DFT results

| compound | functional | ΔE vs. initial structure [eV] |
|---|---|---|
| HfO2: polar orthorhombic HfO2 with 2 Si added, and 2 Hf and 1 O removed, in charge state +2, structure 84f54b | PBEsol | -0.78 |
| SiO2: α-quartz with 2 N and 1 O added, structure 11da13 | PBEsol | -9.34 |
| SiC: 4H-SiC with 1 N added, and 1 C and 1 Si removed, in charge state −1, structure 847cdf | PBEsol | -1.80 |
| AlN: AlN with 2 C and 1 H added, structure 6a9b14 | PBEsol | 2.76 |